Computed values

Task: estimate the HSE06 result for monoclinic CsRbNa$_2$SeS (space group #5).
Answer: volume of the conventional unit cell 744.3 Å³, number of atoms in the cell 24 and volume per atom 31.01 Å³

Task: estimate the r²SCAN+rVV10 result for triclinic PtAu$_2$F$_8$ (space group #2).
Answer: volume of the conventional unit cell 151.6 Å³ and number of atoms in the cell 11